Calculated properties

Ru3V2Ta (P4/mmm, tetragonal) was studied in r²SCAN, where its σ_abs/V for a small spherical nanoparticle in water at λ = 400–700 nm equals 6.5 μm²/μm³ and its σ_abs/V for a small spherical nanoparticle in water at λ = 700–1350 nm equals 3.3 μm²/μm³.
GaIn5Sr (P4/mmm, tetragonal) was studied in r²SCAN, where its σ_abs/V for a small spherical nanoparticle in water at λ = 400–700 nm equals 11 μm²/μm³ and its σ_abs/V for a small spherical nanoparticle in water at λ = 700–1350 nm equals 2.7 μm²/μm³.
Within r²SCAN, Ti2RuPd (P4/mmm) is found to have a σ_abs/V for a small spherical nanoparticle in water at λ = 400–700 nm of 11 μm²/μm³ and a σ_abs/V for a small spherical nanoparticle in water at λ = 700–1350 nm of 6.7 μm²/μm³.
Within r²SCAN, Nb5Ta2Ti (I4/mmm, tetragonal) is found to have a σ_abs/V for a small spherical nanoparticle in water at λ = 400–700 nm of 15 μm²/μm³ and a σ_abs/V for a small spherical nanoparticle in water at λ = 700–1350 nm of 4.0 μm²/μm³.
Within r²SCAN, Ni2UB2C (I4/mmm, tetragonal) is found to have a σ_abs/V for a small spherical nanoparticle in water at λ = 400–700 nm of 17 μm²/μm³ and a σ_abs/V for a small spherical nanoparticle in water at λ = 700–1350 nm of 5.4 μm²/μm³.
Within r²SCAN, ZrHf4N4 (I4/m, tetragonal) is found to have a σ_abs/V for a small spherical nanoparticle in water at λ = 400–700 nm of 21 μm²/μm³ and a σ_abs/V for a small spherical nanoparticle in water at λ = 700–1350 nm of 4.7 μm²/μm³.
YMgZn2 (Fm-3m) was studied in r²SCAN, where its σ_abs/V for a small spherical nanoparticle in water at λ = 400–700 nm equals 13 μm²/μm³ and its σ_abs/V for a small spherical nanoparticle in water at λ = 700–1350 nm equals 6.5 μm²/μm³.
Within r²SCAN, Ga4AgY5 (P4/mmm, tetragonal) is found to have a σ_abs/V for a small spherical nanoparticle in water at λ = 400–700 nm of 14 μm²/μm³ and a σ_abs/V for a small spherical nanoparticle in water at λ = 700–1350 nm of 3.6 μm²/μm³.
Within r²SCAN, Hf8C4N (R-3m) is found to have a σ_abs/V for a small spherical nanoparticle in water at λ = 400–700 nm of 18 μm²/μm³ and a σ_abs/V for a small spherical nanoparticle in water at λ = 700–1350 nm of 7.5 μm²/μm³.
La7Zn3 (C2/m) was studied in r²SCAN, where its σ_abs/V for a small spherical nanoparticle in water at λ = 400–700 nm equals 17 μm²/μm³ and its σ_abs/V for a small spherical nanoparticle in water at λ = 700–1350 nm equals 3.6 μm²/μm³.
Within r²SCAN, Ru6VNb5 (Immm, orthorhombic) is found to have a σ_abs/V for a small spherical nanoparticle in water at λ = 400–700 nm of 7.3 μm²/μm³ and a σ_abs/V for a small spherical nanoparticle in water at λ = 700–1350 nm of 2.8 μm²/μm³.
Al2Pd4Ca3 (C2/m, monoclinic) was studied in r²SCAN, where its σ_abs/V for a small spherical nanoparticle in water at λ = 400–700 nm equals 34 μm²/μm³ and its σ_abs/V for a small spherical nanoparticle in water at λ = 700–1350 nm equals 5.2 μm²/μm³.
Pt3LaP (P4mm, tetragonal) was studied in r²SCAN, where its σ_abs/V for a small spherical nanoparticle in water at λ = 400–700 nm equals 17 μm²/μm³ and its σ_abs/V for a small spherical nanoparticle in water at λ = 700–1350 nm equals 5.0 μm²/μm³.
Within r²SCAN, InAuSr3 (C2/m, monoclinic) is found to have a σ_abs/V for a small spherical nanoparticle in water at λ = 400–700 nm of 41 μm²/μm³ and a σ_abs/V for a small spherical nanoparticle in water at λ = 700–1350 nm of 7.0 μm²/μm³.
Ga3MgSr2Ge4 (P-4m2, tetragonal) was studied in r²SCAN, where its σ_abs/V for a small spherical nanoparticle in water at λ = 400–700 nm equals 11 μm²/μm³ and its σ_abs/V for a small spherical nanoparticle in water at λ = 700–1350 nm equals 5.6 μm²/μm³.
ZnZr12Mg3 (P4/mmm, tetragonal) was studied in r²SCAN, where its σ_abs/V for a small spherical nanoparticle in water at λ = 400–700 nm equals 15 μm²/μm³ and its σ_abs/V for a small spherical nanoparticle in water at λ = 700–1350 nm equals 4.1 μm²/μm³.
Within r²SCAN, In4Ag4Ba3 (Immm, orthorhombic) is found to have a σ_abs/V for a small spherical nanoparticle in water at λ = 400–700 nm of 39 μm²/μm³ and a σ_abs/V for a small spherical nanoparticle in water at λ = 700–1350 nm of 5.3 μm²/μm³.
Cu2MgBaSi2 (P-3m1, trigonal) was studied in r²SCAN, where its σ_abs/V for a small spherical nanoparticle in water at λ = 400–700 nm equals 15 μm²/μm³ and its σ_abs/V for a small spherical nanoparticle in water at λ = 700–1350 nm equals 11 μm²/μm³.
CsCl-type nickel beryllide was studied in r²SCAN, where its σ_abs/V for a small spherical nanoparticle in water at λ = 400–700 nm equals 20 μm²/μm³ and its σ_abs/V for a small spherical nanoparticle in water at λ = 700–1350 nm equals 6.0 μm²/μm³.
Within r²SCAN, Al2Pt5Y (I4/mmm, tetragonal) is found to have a σ_abs/V for a small spherical nanoparticle in water at λ = 400–700 nm of 11 μm²/μm³ and a σ_abs/V for a small spherical nanoparticle in water at λ = 700–1350 nm of 4.6 μm²/μm³.
Heusler Co2FeGe (Fm-3m) was studied in r²SCAN, where its σ_abs/V for a small spherical nanoparticle in water at λ = 400–700 nm equals 13 μm²/μm³ and its σ_abs/V for a small spherical nanoparticle in water at λ = 700–1350 nm equals 7.2 μm²/μm³.
Hf4C3N (Pm-3m, cubic) was studied in r²SCAN, where its σ_abs/V for a small spherical nanoparticle in water at λ = 400–700 nm equals 15 μm²/μm³ and its σ_abs/V for a small spherical nanoparticle in water at λ = 700–1350 nm equals 12 μm²/μm³.
Within r²SCAN, AlGaMg (F-43m, cubic) is found to have a σ_abs/V for a small spherical nanoparticle in water at λ = 400–700 nm of 4.0 μm²/μm³ and a σ_abs/V for a small spherical nanoparticle in water at λ = 700–1350 nm of 1.4 μm²/μm³.
SnTaLa (P4/nmm, tetragonal) was studied in r²SCAN, where its σ_abs/V for a small spherical nanoparticle in water at λ = 400–700 nm equals 14 μm²/μm³ and its σ_abs/V for a small spherical nanoparticle in water at λ = 700–1350 nm equals 4.5 μm²/μm³.
GaRhZr (P-62m, hexagonal) was studied in r²SCAN, where its σ_abs/V for a small spherical nanoparticle in water at λ = 400–700 nm equals 9.9 μm²/μm³ and its σ_abs/V for a small spherical nanoparticle in water at λ = 700–1350 nm equals 5.7 μm²/μm³.
Ga9Co2La (P6/mmm, hexagonal) was studied in r²SCAN, where its σ_abs/V for a small spherical nanoparticle in water at λ = 400–700 nm equals 9.8 μm²/μm³ and its σ_abs/V for a small spherical nanoparticle in water at λ = 700–1350 nm equals 2.5 μm²/μm³.
Within r²SCAN, Cr2LaC2 (I4/mmm, tetragonal) is found to have a σ_abs/V for a small spherical nanoparticle in water at λ = 400–700 nm of 19 μm²/μm³ and a σ_abs/V for a small spherical nanoparticle in water at λ = 700–1350 nm of 5.0 μm²/μm³.
Within r²SCAN, Ir8Rh2Ta (C2/m, monoclinic) is found to have a σ_abs/V for a small spherical nanoparticle in water at λ = 400–700 nm of 8.3 μm²/μm³ and a σ_abs/V for a small spherical nanoparticle in water at λ = 700–1350 nm of 2.0 μm²/μm³.
Within r²SCAN, GaNi3La3 (Cmcm, orthorhombic) is found to have a σ_abs/V for a small spherical nanoparticle in water at λ = 400–700 nm of 15 μm²/μm³ and a σ_abs/V for a small spherical nanoparticle in water at λ = 700–1350 nm of 4.7 μm²/μm³.
Sn4RhNi3Sr2 (P-4m2, tetragonal) was studied in r²SCAN, where its σ_abs/V for a small spherical nanoparticle in water at λ = 400–700 nm equals 28 μm²/μm³ and its σ_abs/V for a small spherical nanoparticle in water at λ = 700–1350 nm equals 5.8 μm²/μm³.
Within r²SCAN, Al8Fe4Lu (I4/mmm, tetragonal) is found to have a σ_abs/V for a small spherical nanoparticle in water at λ = 400–700 nm of 15 μm²/μm³ and a σ_abs/V for a small spherical nanoparticle in water at λ = 700–1350 nm of 5.5 μm²/μm³.
CrB-type titanium monoboride was studied in r²SCAN, where its σ_abs/V for a small spherical nanoparticle in water at λ = 400–700 nm equals 13 μm²/μm³ and its σ_abs/V for a small spherical nanoparticle in water at λ = 700–1350 nm equals 6.2 μm²/μm³.